Compound & Space group & Case & Method & Remark & r2SCAN energy of N2 fragments coadsorbed on neighboring sites [eV] \\
\hline
zirconium aluminum carbide (Zr2Al3C4) & P63/mmc & (0001) face & r2SCAN & on the Al side of (0001), next to Al, C and Zr & 0.10 \\